Calculated properties

Task: estimate the r2SCAN meta-GGA result for delta-TiH2 in Fm-3m.
Answer: unit cell volume 85.73 Å³ and number of atoms in the cell 12

Q: What does r2SCAN+rVV10 give for Br4Cs2I2Te in I4/mmm?
A: The unit cell volume (Z = 2) is 696.5 Å³.

Q: What does HSE06 hybrid DFT give for Ba3Fe2PbS9 in P-3m1?
A: The unit-cell volume (Z = 1) is 370.5 Å³ and the volume per atom is 24.70 Å³.

Q: What does r2SCAN+D4 give for HgO3Zr in C2/m?
A: The conventional cell volume (20 atoms) is 322.4 Å³ and the volume per atom is 16.12 Å³.

Task: estimate the DFT-LDA result for Au3PdZn4 in P4/mmm.
Answer: volume of the unit cell 116.4 Å³ and number of atoms in the cell 8

Q: What does r2SCAN+D3(BJ)-ATM give for FrLiMgTe2 in I-4m2?
A: The volume of the conventional unit cell (Z = 2) is 340.5 Å³.

Task: estimate the DFT (PBEsol) result for Si5Sn3Y4 in C2.
Answer: volume of the conventional unit cell 535.9 Å³ and number of formula units Z 2

Task: estimate the HSE06 hybrid DFT result for InSi2SrZn in Imm2.
Answer: volume of the conventional unit cell 217.6 Å³, number of atoms in the cell 10 and volume per atom 21.76 Å³

Task: estimate the r2SCAN+D4 result for Ca3O4Sr in Pm-3m.
Answer: volume of the conventional unit cell (8 atoms) 117.0 Å³ and volume per atom 14.62 Å³

Task: estimate the PBE+D3 result for nitratine (NaNO3) in R-3c.
Answer: unit cell volume (hexagonal axes) 383.8 Å³ and number of atoms in the cell 30

Task: estimate the r2SCAN meta-GGA result for AsW in P4/nmm.
Answer: unit cell volume 62.84 Å³ and number of atoms in the cell 4

Task: estimate the r2SCAN meta-GGA result for As2Ba2OSr2 in I4/mmm.
Answer: cell volume V (14 atoms) 416.8 Å³ and volume per atom 29.77 Å³